Crystal  Symmetry  System  Functional  Remark  Result
YSc4O  Cmcm  -  r2SCAN  -  London magnetic penetration depth of the defect-free crystal (r2SCAN plus any SOC correction) 105 nm; clean-limit coherence length (r2SCAN, with any SOC correction) 331 nm; product λ⟨ω²⟩ of EPC constant and mean square phonon frequency in r2SCAN, with any SOC correction 180 meV²; logarithmic average phonon frequency ω$_{log}$ in r2SCAN, including any spin-orbit correction 15.7 meV
K$_{2}$OsBr$_{6}$ (potassium hexabromoosmate(IV))  I4/mmm, tetragonal  189Os Mössbauer spectrum  r2SCAN+rVV10  -  Os isomer shift relative to a ¹⁸⁹Ir source 1.01 mm/s
TlNpNbO6  P-31c  -  r2SCAN+U  -  magnetization 0.073 T
baghdadite (Ca$_{3}$ZrSi$_{2}$O$_{9}$)  -  Ca-site Li (LiCa), 4e site (0.36, 0.08, 0.39)  HSE06  further charges may be stable  (0/-) defect level above the top of the valence band 0.64 eV; (0/-) defect level below the bottom of the conduction band 5.70 eV
Sr$_{3}$Fe$_{2}$ScO$_{9}$  P-3m1, trigonal  -  r2SCAN+U  -  mean atomic volume 11.8 Å^3/atom
MgIr$_{3}$  I4/mmm, tetragonal  -  HSEsol  -  electronic density of states near the Fermi level (within about 0.4 eV) 0.504 states/eV per atom
Ni$_{2}$Cu  I4/mmm, tetragonal  -  r2SCAN  -  volume dependence of the magnetic moment, ∂ln m/∂ln V 1.07; bulk modulus 196 GPa
arsenopyrite-type RhP2  P21/c  O on P's site, site 4e at 0.34 0.62 0.13  r2SCAN with HSE06 band edges  further charges may be stable  photoluminescence linewidth at 300 K for recombination of a valence-band hole with the defect in charge state 0 0.18 eV
Nd3NiAlS7  P63  -  r2SCAN  -  site-averaged Ni spin moment (incl. induced contributions) 1.92 Bohr magnetons
La$_{2}$O$_{2}$(SO$_{4}$) (lanthanum oxysulphate)  C2/c, monoclinic  O-site C (CO), 8f site, fractional coordinates 0.09, 0.37, 0.79  r2SCAN with HSE06 band edges  further charges may be stable  (4+/2+) defect level above the top of the valence band 1.99 eV; (4+/2+) defect level below the bottom of the conduction band 4.80 eV; (2+/-) defect level above the top of the valence band 3.14 eV; (2+/-) defect level below the bottom of the conduction band 3.65 eV; (-/2-) defect level above the top of the valence band 3.58 eV; (-/2-) defect level below the bottom of the conduction band 3.22 eV
NaMn$_{2}$AcF$_{8}$  I-4, tetragonal  -  r2SCAN+U  -  principal EFG component V$_{zz}$ at the Na site 0.046 ×10²¹ V/m²; quadrupole asymmetry parameter for sodium 0.00; magnitude of the Na quadrupole coupling constant 0.117 MHz; highest zero-field quadrupole resonance frequency of the Na nuclei 0.058 MHz; principal EFG component V$_{zz}$ at the Ac site -0.53 ×10²¹ V/m²; quadrupole asymmetry parameter for actinium 0.00
skutterudite CeOs$_{4}$P$_{12}$  -  -  r2SCAN  -  electron effective mass m* 4.70 m_0